Task: estimate the r2SCAN result for CoGd (space group P63/mmc).
Answer: bulk modulus 71 GPa

Q: What does PBEsol give for CaMg2P2O8 (space group P-3)?
A: The bulk modulus is 87 GPa.